Within r2SCAN+rVV10, CuF$_{5}$Rh in C2/c is found to have an electron mass (at 2° from c) of 15 m_e.

Within r2SCAN+rVV10, Cs2SeBr2Cl4 in I4/mmm is found to have an electron mass (in the ab plane) of 0.69 m_e and an electron mass (along c) of 0.38 m_e.

Within r²SCAN, LaMgO$_{6}$Re in P312 is found to have an electron mass (in the ab plane) of 1.5 m_e and an electron mass (along c) of 1.2 m_e.

AsCu$_{2}$KS$_{3}$ in P$\bar{1}$ was studied in r²SCAN, where its electron mass (at 12° from the normal to the ab plane) equals 0.89 m_e, its electron mass (at 15° from the normal to the ac plane) equals 2.5 m_e and its electron mass (at 16° from a) equals 3.6 m_e.

K3SeBrF6 in P4/mbm was studied in r²SCAN, where its electron mass (in the ab plane) equals 7.2 m_e and its electron mass (along c) equals 1.3 m_e.

Within r2SCAN+rVV10, BrClFrH in Pm is found to have an electron mass (at 18° from the normal to the ab plane) of 0.41 m_e, an electron mass (along b) of 0.44 m_e and an electron mass (at 18° from a) of 0.47 m_e.

Ca$_{4}$Se$_{5}$Sn in C2/m was studied in r2SCAN+rVV10, where its electron mass (along b) equals 0.35 m_e, its electron mass (at 20° from a) equals 0.44 m_e and its electron mass (at 20° from the normal to the ab plane) equals 0.64 m_e.

Within r²SCAN, O$_{6}$RaTeTi in P$\bar{3}$1c is found to have an electron mass (in the ab plane) of 0.74 m_e.

Y6CrSi2S14 in P1 was studied in r²SCAN, where its electron mass (at 4° from the normal to the bc plane) equals 2.1 m_e, its electron mass (at 9° from b) equals 3.9 m_e and its electron mass (at 10° from the normal to the ab plane) equals 8.3 m_e.

Within r²SCAN, C$_{2}$CaN$_{2}$S$_{2}$ in C2/c is found to have an electron mass (along b) of 0.84 m_e, an electron mass (at 18° from a) of 4.0 m_e and an electron mass (at 18° from the normal to the ab plane) of 7.7 m_e.

Within r2SCAN+rVV10, As$_{2}$Se$_{5}$ in Fdd2 is found to have an electron mass (along c) of 0.77 m_e, an electron mass (along a) of 0.98 m_e and an electron mass (along b) of 1.6 m_e.

Within r²SCAN, Sc6MoO12 in R-3 is found to have an electron mass (in the ab plane) of 19 m_e and an electron mass (along c) of 3.1 m_e.

Within r2SCAN+U, Ba$_{3}$CaCo$_{2}$O$_{8}$ in P$\bar{3}$m1 is found to have an electron mass (in the ab plane) of 36 m_e and an electron mass (along c) of 3.9 m_e.

BaCmSi$_{4}$N$_{7}$ in P6$_{3}$mc was studied in r²SCAN, where its electron mass (in the ab plane) equals 0.45 m_e and its electron mass (along c) equals 0.66 m_e.

H$_{7}$LiO$_{16}$S$_{4}$ in P1 was studied in r2SCAN+rVV10, where its electron mass (at 13° from the normal to the ac plane) equals 0.55 m_e, its electron mass (at 21° from a) equals 0.58 m_e and its electron mass (at 17° from c) equals 0.61 m_e.

Within r²SCAN, K$_{6}$O$_{6}$Te in R$\bar{3}$ is found to have an electron mass (in the ab plane) of 0.50 m_e and an electron mass (along c) of 0.48 m_e.

Within r²SCAN, F$_{4}$Pt in Fdd2 is found to have an electron mass (along b) of 4.9 m_e, an electron mass (along c) of 6.0 m_e and an electron mass (along a) of 8.7 m_e.

IO$_{6}$Rb$_{2}$Y in R$\bar{3}$m was studied in r²SCAN, where its electron mass (in the ab plane) equals 1.4 m_e and its electron mass (along c) equals 0.76 m_e.

CaAtBr in C2/m was studied in r2SCAN+rVV10, where its electron mass (along b) equals 0.60 m_e, its electron mass (at 5° from c) equals 0.80 m_e and its electron mass (at 5° from the normal to the bc plane) equals 3.7 m_e.

Within r2SCAN+U, ThPaV2O8 in I-4 is found to have an electron mass (in the ab plane) of 7.5 m_e and an electron mass (along c) of 4.8 m_e.

BiNp$_{3}$Rb$_{4}$S$_{8}$ in R$\bar{3}$m was studied in r2SCAN+rVV10, where its electron mass (in the ab plane) equals 0.60 m_e and its electron mass (along c) equals 0.84 m_e.

Cr$_{4}$Mg$_{3}$O$_{24}$P$_{6}$ in P$\bar{1}$ was studied in r2SCAN+U, where its electron mass (at 3° from a) equals 2.4 m_e and its electron mass (at 14° from [111]) equals 12 m_e.

Within r2SCAN+U+rVV10, Cl$_{8}$CrNa$_{2}$Tl in P2/m is found to have an electron mass (along b) of 0.48 m_e, an electron mass (along [101]) of 0.53 m_e and an electron mass (at 2° from [10−1]) of 5.4 m_e.

Co$_{2}$HO$_{6}$Te in P1 was studied in r2SCAN+U, where its electron mass (at 18° from [01−1]) equals 6.0 m_e, its electron mass (at 3° from a) equals 9.0 m_e and its electron mass (at 14° from [1−1−1]) equals 10 m_e.